DFT results

[DD-RSH-CAM] burpalite (Na2CaZrSi2O7F2), F vacancy, site 4e at 0.13 0.61 0.52: transition level above valence band (+1/0) = 7.17 eV, transition level below conduction band (+1/0) = 2.30 eV, transition level above valence band (0/-1) = 8.62 eV, transition level below conduction band (0/-1) = 0.85 eV
[HSE] InGa2Te3 (space group C2/m): calculated band gap = 1.76 eV
[HSE] PdCuSc2 (space group Fm-3m), on the lattice of PdCuAl2: calculated band gap = 0.00 eV
[r2SCAN+rVV10] BaSrMgAsP (space group Cmc21): shear modulus = 27.6 GPa, Young's modulus = 68.3 GPa, Poisson ratio = 0.24, density = 4.06 g/cm³, hydrostatic bulk modulus = 41.7 GPa, universal anisotropy index = 0.50
[r2SCAN+rVV10] CsHg2InBr8 (space group P-1): energy above hull = 34 meV/atom, cohesive energy = 2.34 eV/atom, density = 5.47 g/cm³, formation energy with spin-orbit coupling = -0.944 eV/atom
[rVV10] C6H8O5 (space group P2/c), at 4 GPa: calculated band gap = 2.32 eV
[r²SCAN] Ba3Cu2O4F2 (space group I4/mmm), at 300 K: lattice thermal conductivity = 3.6 W/(m K), isotopically pure lattice thermal conductivity = 3.6 W/(m K), lattice thermal conductivity in 100 nm grains = 3.0 W/(m K), lattice thermal diffusivity = 1.5 mm²/s, isochoric heat capacity = 2.37 MJ/(m³ K), heat capacity weighted anharmonic linewidth percent of frequency = 3.2
[LDA] SnGeSi2O8 (space group P2/m): hole mass (harmonic mean over directions) = 1.283 m_e